| Formula | Space group | System | Theory | Calculated band-gap energy [eV] | expt. |
|---|---|---|---|---|---|
| C49 TiSi2 | Cmcm | (110) surface, 10.2 Å film | HSE12s | 0.00 | bulk TiSi2 (C49, Cmcm): band gap 0 eV (metallic, no gap) |